FePt$_2$Ti (I4/mmm, no. 139) by PBEsol → net magnetic moment 2.41 μB per formula unit
AlGaMgS$_4$ (I$\bar{4}$, no. 82) by r2SCAN → net magnetic moment 0.00 μB per formula unit